DFT results

Al2Fe7Sc3 (#166) was studied in r²SCAN, where its aluminum site moment equals -0.13 μB.